First-principles data

SrRhCu (Imma) was studied in r²SCAN, where its resistivity–mean free path product along the worst axis equals 20.3 ×10⁻¹⁶ Ω m².
Within r²SCAN+rVV10, C11H19N3O3 (P1) is found to have a conduction-band effective mass at 7° from [110] of 3.8 m_e, a conduction-band effective mass at 20° from [1−10] of 4.2 m_e and an electron effective mass at 11° from the normal to the ab plane of 13 m_e.
Within r²SCAN, BaSnNbN3 (Pna2_1) is found to have a net spin moment of 0.00 μB per atom.
NaErTe2 (R-3m) was studied in Meep, on r²SCAN+rVV10 with the gap of HSE06, where its polarization extinction ratio (PER) of the wire grid at 193 nm equals 26.8 dB and its transmission of the wire grid at 193 nm equals 29 %.
Within r²SCAN with HSE06 band edges, interstitial H in Ba4B2ON4 (Cmce) (in the growth that favours it most) is found to have a formation energy ΔEf with the Fermi level at the center of the bandgap of 0.90 eV.
Ti3CrRh2 (Cmmm) was studied in r²SCAN, where its average Bader volume of Ti equals 9.8 Å^3, its average Bader volume of Cr equals 15.3 Å^3 and its average Bader volume of Rh equals 20.4 Å^3.
Within r²SCAN + spin-orbit coupling, NbCo2Pd (P4/mmm) is found to have a local orbital moment on Co for spin quantisation along the c axis of 0.030 μB, an orbital magnetic moment of niobium with spins along the a axis of -0.008 μB and an orbital magnetic moment of cobalt with spins along the a axis of 0.032 μB.
Within PET-OMat-S (machine-learned potential), a neutral Si vacancy (site 3 of 5) in GeSi5 (P63mc) (48-atom cell, Ge-rich) (remark: doubtful: the cell, or its vacuum, may be too small for this result) is found to have an energy of formation of 2.88 eV.
Within r²SCAN, VCrGeC (P-3m1) is found to have a magnitude of CQ(Cr) of 0.943 MHz, a highest Cr NQR frequency of 0.471 MHz, a Vzz at the Ge nucleus of -18.6 ×10²¹ V/m², an EFG asymmetry (Ge) of 0.00, a magnitude of CQ(Ge) of 88.2 MHz and a highest Ge NQR frequency of 14.7 MHz.
Within r²SCAN+U, Zn2Co3O8 (P-1) is found to have a dNN(Co–O) of 1.78 Å and a dNN(Zn–O) of 1.93 Å.
Within r²SCAN, ordered Hf0.75Ti0.25N(01-18) surface (R-3m) (top layer Hf3TiN4, then Hf3TiN4) is found to have an E_vac − EF of 2.23 eV.
Sr2LaV3O9 (C2/m) was studied in r²SCAN+U, where its net spin moment equals 0.00 μB per atom.